| Compound | Symmetry | Case | Theory | Remark | Result |
|---|---|---|---|---|---|
| Ba₂SrTeO₆ | C2/m, monoclinic | for T = 300 K | r²SCAN | - | 3rd-order/2nd-order force ratio in percent for thermal displacements with classical statistics 14; 100 × τ_4ph⁻¹/τ_total⁻¹ for heat-carrying modes 28; wave-like tunneling share of κ_L in percent 30 |
| ordered Ta₂.₅Nb₀.₅C₂ | P4/m, tetragonal | - | PBEsol | - | lowest q = 0 optical phonon frequency ν_opt (minus sign if imaginary) 88.80 cm⁻¹ |
| Sn₂O₃ (tin sesquioxide) | R3̄, rhombohedral | conduction-band electrons | r2SCAN with spin–orbit coupling | - | Seebeck coefficient α for a doping density of 1e+18/cm³ at 300 K -692 μV K⁻¹; Seebeck coefficient α for a doping density of 1e+19/cm³ at 300 K -494 μV K⁻¹; Seebeck coefficient α for a doping density of 1e+20/cm³ at 300 K -298 μV K⁻¹; Seebeck coefficient α for a doping density of 1e+21/cm³ at 300 K -117 μV K⁻¹ |
| YMg₂AgAu₄ | R3̄m, rhombohedral | - | r²SCAN | - | σ_abs/V for a small spherical nanoparticle in water at λ = 400–700 nm 21 μm²/μm³; σ_abs/V for a small spherical nanoparticle in water at λ = 700–1350 nm 3.8 μm²/μm³ |
| LaZnSbS | R3̄m, rhombohedral | - | r2SCAN+rVV10 | - | √⟨u²⟩ per Cartesian component for La at 298 K 0.098 Å; √⟨u²⟩ per Cartesian component for Zn at 298 K 0.127 Å; √⟨u²⟩ per Cartesian component for Sb at 298 K 0.102 Å; √⟨u²⟩ per Cartesian component for S at 298 K 0.100 Å |
| TeSeO4 | Cc | - | HSE06 | - | calculated band gap E_g 4.2 eV |
| Pt₅Rh | P6̄2m, hexagonal | - | r²SCAN | - | Drude ħω_p (rms average over x, y and z) 6.847 eV; c-axis unscreened plasma energy 5.542 eV; orientation-averaged ρλ product 4.822 10⁻¹⁶ Ω m²; product of resistivity and electron mean free path in the ab plane 4.240 10⁻¹⁶ Ω m²; ρ × λ parallel to the c axis 6.644 10⁻¹⁶ Ω m² |
| Ti3MoPd | Cmcm | - | r²SCAN | - | σ_abs/V for a small spherical nanoparticle in water at λ = 400–700 nm 10 μm²/μm³; σ_abs/V for a small spherical nanoparticle in water at λ = 700–1350 nm 3.3 μm²/μm³ |
| La₆AsTe₅ | C2/m, monoclinic | - | r2SCAN+rVV10 | - | zz component of the As electric-field-gradient tensor in its principal axis system 0.75 ×10²¹ V/m²; EFG asymmetry parameter η at the As site 0.11; magnitude of e²qQ/h at the As site 5.64 MHz; frequency of the uppermost As NQR line 2.82 MHz |
| C₁₃H₁₀BrN₃O₂ | P1̄, triclinic | - | r2SCAN+rVV10 | - | average Bader volume of C 9.2 Å3; average Bader volume of H 6.2 Å3; average Bader volume of O 16.7 Å3; average Bader volume of N 13.3 Å3; average Bader volume of Br 35.9 Å3 |
| LaNi2ZnAl4 | Immm | (100) surface, no spin | r²SCAN | - | workfunction 4.1 eV |
| SrPd₂S₃ | P4₁2₁2, tetragonal | - | HSE06 | - | calculated direct band gap 2.18 eV; calculated SOC-corrected band gap 1.90 eV |
| Pmc2₁ AlGaN₂(100) [wurtzite (11-20)] with a P2₁/m MoTe₂(001) overlayer, lattice match 3 | - | - | r2SCAN+rVV10 | - | shortest film–substrate distance 3.00 Å; interface dipole -0.351 eV |
| ThTiPt₄Al₂ | R3̄m, rhombohedral | - | r²SCAN | - | average Th Bader charge 2.02 e; average Ti Bader charge 1.62 e; average Pt Bader charge -1.89 e; average Al Bader charge 1.96 e |
| BaLi2Ga | R-3m | - | PET-OMAD-S (machine-learned potential) | - | elastic modulus C44 8.85 GPa; ν_VRH 0.284; v_L (polycrystal) 3.148 km s⁻¹; polycrystalline transverse sound velocity 1.727 km s⁻¹; Debye temperature from elastic constants 193.9 K |
| SrGa₄Se₇ | Pmn2₁, orthorhombic | - | r2SCAN+rVV10 | - | calculated band gap E_g 2.3 eV |
| BaYAgSeS₂ | Cmcm, orthorhombic | - | r2SCAN+rVV10 | - | distance to the convex hull 40 meV per atom; cohesive energy of the solid 4.96 eV atom⁻¹; crystal density 5.24 g/cc |
| AgHg₂BS₄ | Pmn2₁, orthorhombic | - | HSE06 with spin–orbit coupling | - | intrinsic S at 900 K -725 μV K⁻¹ |
| K₂NiIO₆ | C2/m, monoclinic | - | r²SCAN | - | unsigned on-site spin magnetic moment (Ni, w/ SOC) 0.81 μB |
| In2Al3As3Sb2 | Imm2 | +1.5% biaxial strain in the (001) plane | PBEsol | - | electron band mass 0.04 m_e |
| ZrFeCo | Imma, orthorhombic | - | r²SCAN | - | 450 nm reflectance 55 %; 550 nm reflectance 59 %; 633 nm reflectance 58 %; 650 nm reflectance 59 % |
| Cs2OsO2Br4 | I4/mmm | - | r2SCAN+rVV10 | - | electron effective mass for density of states calculations 2.6 m_e; conduction band effective density of states N_c at 300 K 1e+20 cm^-3; CB1–CB2 separation 0.05 eV; m_h 2.5 m_e; density-of-states mass m_d* for holes 5.3 m_e; hole effective density of states (Nv) at 300 K 3e+20 cm^-3 |
| Ba4AgBi3O12 | Im-3m | - | r²SCAN | - | 11 component of the elastic stiffness tensor in Voigt notation 206 GPa; 12 component of the elastic stiffness tensor in Voigt notation 71.8 GPa; 44 component of the elastic stiffness tensor in Voigt notation 51.6 GPa |
| ScAs₃S₆ | P1̄, triclinic | - | r2SCAN+rVV10 | - | crystal density 2.98 g/cc; decomposition energy (negative if stable) 67 meV per atom; cohesive energy of the solid 3.80 eV atom⁻¹ |
| LiPuBr5 | C2/c | - | r2SCAN+U | - | distance to the convex hull 55 meV per atom; crystal density 4.27 g/cc |
| UCuP₂ | I4/mmm, tetragonal | (001) plane strained biaxially by +4.5%, remaining dimensions unchanged | PBEsol+SOC | doubtful | density of states N(E) averaged over approximately E_F ± 0.2 eV 1.413 states/eV per atom; largest atomic spin magnetic moment 1.211 μB; maximum on-site orbital magnetic moment (absolute value) 1.726 μB |
| La₂NiAs₂ | P6₃/mmc, hexagonal | - | r²SCAN | - | wavelength of the dip in R(λ) 430 nm; minimum reflectance of the dip 31 % |
| Co(VO)2(PO4)2 | P21/c | - | HSE06 | - | calculated direct band gap 3.37 eV |
| TlSnBr2F | P21/m | - | r2SCAN+rVV10 | - | NN Sn–F separation 2.05 Å; NN Tl–F separation 2.82 Å; NN Sn–Br separation 2.94 Å |
| NbTe₂ (niobium ditelluride) | P6̄m2, hexagonal | free-standing 2D crystal, 2-layer slab | HSE06+D3(BJ) | - | workfunction 5.3 eV |
| orthorhombic tantalum(V) nitride | - | Si atom occupying a N lattice site, Wyckoff site 8f, x = 0, y = 0.31, z = 0.07 | r2SCAN with HSE06 band edges | - | number of unpaired electrons in the +3 charge state 0.00; number of unpaired electrons in the +2 charge state 1 |
| Ti₄RuRh | P4/mmm, tetragonal | lattice fixed to that of Zr₄RuRh | HSE06 | - | density of states N(E) averaged over approximately E_F ± 0.2 eV 0.594 states/eV per atom |